r²SCAN gives SmMoO4Cl(001) (C2/m, No. 12) (remark: 4f levels left out) a surface ionization energy of 8.58 eV.
r²SCAN+rVV10 with HSE06 band edges predicts that the Immm LiC(011)/Fd-3m C(100) heterointerface has a valence offset (film less substrate) of -2.88 eV and a conduction offset (film less substrate) of -3.54 eV.
PBEsol gives BeHgZn3S3Te2 (Cm, No. 8) a lowest optical phonon at the zone centre (negative if imaginary) of 23.73 cm⁻¹.
r²SCAN+rVV10 predicts that P63/mmc MoS2(0001) on P-3m1 Ge2As2Te5(0001) has a work of separation of 0.30 J/m², a shortest distance across of 3.56 Å and an interface dipole of 0.15 eV.
r²SCANh predicts that trippkeite CuAs2O4 has a spin moment of Cu of 0.74 μB.
r²SCAN predicts that Au2InGe (R-3m, No. 166) has an electrons per atom (filled shells, Ge 4s) of 1.7, a band centre from the Fermi level (filled shells, Ge 4s) of -8.24 eV, an electrons per atom (filled shells, Ge 4p) of 2.6 and a band centre from the Fermi level (filled shells, Ge 4p) of -3.80 eV.
PBE0 predicts that ZrCl3 (P63/mcm, No. 193) (remark: in its own antiferromagnetic order) has a magnetic moment of 0.00 μB/atom.
r²SCAN+rVV10 with HSE06 band edges gives the 2D heterostructure WTeSe/SnSe2 an electron barrier from the lower sheet into the upper of 1.04 eV.
r²SCAN gives Y2Rh5B2Sb (P4/mbm) a field gradient Vzz (Sb) of 10.3 ×10²¹ V/m², a field gradient's asymmetry (Sb) of 0.00, a quadrupole coupling size (Sb) of 135 MHz and a highest NQR line (Sb) of 40.6 MHz.
HSE06+D3 gives HfTe2O5F2 (Cmme) a volume of 15.8 Å³/atom.
PBEsol gives BaCa3Si8 (R32, No. 155) a computed band gap of 0.00 eV.
r²SCAN+rVV10 predicts that a statistically disordered mixed crystal of Ge0.633Pt0.367Te (Fm-3m, No. 225) has a formation energy of -0.07 eV/atom.
r²SCAN predicts that Ca3Pd4Sn2P2 (P-3m1) has a field gradient Vzz (Sn) of -4.03 ×10²¹ V/m², a field gradient's asymmetry (Sn) of 0.00, a field gradient Vzz (P) of -0.13 ×10²¹ V/m² and a field gradient's asymmetry (P) of 0.00.
r²SCAN gives MgTi4Co5 (R-3m, No. 166) a largest atomic moment of 1.34 μB, a magnetisation of 0.27 T, a size of the spin polarisation at Fermi level of 91 % and a lead of parallel spins over the best other order of 57 meV per magnetic atom.
SevenNet-0 (machine-learned potential) gives YZrSn (P4/nmm, No. 129) a lowest optical phonon at the zone centre (negative if imaginary) of 60.46 cm⁻¹.
r²SCAN gives the neutral point defect Va_Nb (site 5 of 5) in HfNb11 (C2/m, No. 12) (36-atom cell) a mean outward shift of the defect site's first shell of neighbours of -0.036 Å and a largest shift of a host atom of 0.398 Å.
HSE06+D3(BJ) predicts that TaS2 (Pa-3, No. 205) (remark: doubtful: it includes the strain energy of another functional's geometry) has a formation energy of -0.77 eV/atom. In the lab, TaS2 (hexagonal) shows a formation enthalpy of -354 kJ/mol, or -1.223 eV/atom (298 K).
r²SCAN predicts that Ni5Zn (Cmmm, No. 65) has a plasma frequency of 5.38 eV, a rms Fermi velocity of 3.56 ×10⁵ m/s, a resistivity times mean free path of 8.14 ×10⁻¹⁶ Ω m², a lowest plasma frequency of 5.13 eV, a highest plasma frequency of 5.52 eV and a resistivity times mean free path along best axis of 7.37 ×10⁻¹⁶ Ω m².
r²SCAN gives Ra2LuO3Cl (P4/nmm, No. 129) an electron mass (in the ab plane) of 0.50 m_e and an electron mass (along c) of 2.1 m_e.
r²SCAN+rVV10 predicts that C22H26CdN4O6 (C2) has a hole mass (along b) of 3.6 m_e and a hole mass (along c) of 10 m_e.
r²SCAN predicts that Y4Te3S4 (C2/m) (+3.6% shear strain between [100] and [010]) has an energy relative to the unstrained cell of 2.701 meV/atom and a shear stress of 0.857 GPa.
HSE06 gives TiPt4Al3 (I4/mmm, No. 139) (remark: without LO-TO splitting) a highest zone-center phonon of 390 cm-1.
r²SCAN with HSE06 band edges gives WB/c-BN(001) (remark: this method failed its lab check) an electron barrier of 2.74 eV and a hole barrier of 3.05 eV.
HSE06+BSE gives TlScF6 (R-3, No. 148) a binding energy of the lowest direct exciton of 2.071 eV, an energy of the lowest bright exciton of 4.479 eV and a refractive index at 589 nm with excitons of 1.621.
r²SCAN gives BaCu3Ga2 (C2/m, No. 12) a permittivity at 633 nm (ε1) of -4.9 and a permittivity at 633 nm (ε2) of 13.
r²SCAN gives TlVO(SO4)2 (P212121, No. 19) an energy above hull of 0.0 meV/atom, a cohesive energy of 4.61 eV/atom, a density of 4.15 g/cm³ and a formation energy with spin-orbit coupling of -1.658 eV/atom.
r²SCAN gives Sc2Mg3In (Fmmm, No. 69) (remark: metallic, and in good metals electrons carry most of the heat) a bulk over shear modulus of 1.42, a longitudinal sound speed of 5.58 km/s, a transverse sound speed of 3.36 km/s, a mean sound speed of 3.71 km/s, a Debye temperature of 390 K and a minimum lattice thermal conductivity of 0.85 W/(m K).
r²SCAN predicts that Na8CeSi6O18 (R-3m) has an elastic constant (C11) of 158 GPa, an elastic constant (C12) of 72.4 GPa, an elastic constant (C13) of 58.5 GPa, an elastic constant (C33) of 148 GPa, an elastic constant (C44) of 39.1 GPa and an elastic constant (C14) of 1.6 GPa.
MS1 predicts that CsAgHgSe2 (I-4m2, No. 119) has a volume of 29.8 Å³/atom.
r²SCAN+rVV10 gives Fm-3m TaC(100) on F-43m GaAs(110) (remark: this method failed a lab check: work of separation) a work of separation of 0.92 J/m².
r²SCAN with HSE06 band edges predicts that F on O's site in SrCa3Hf4O12 (Pm) (site 1b at 0.09 0.5 0.49) has a unpaired electrons (charge +1) of 0.00, a unpaired electrons (charge 0) of 1 and a unpaired electrons (charge -1) of 0.00.
r²SCAN+rVV10 with HSE06 band edges gives S on Cl's site in HgCd3Cl8 (R-3m) (site 18h at 0.16 0.84 0.58, in equilibrium with the phases into which the crystal would decompose) a formation energy with Fermi level in mid gap of 1.51 eV.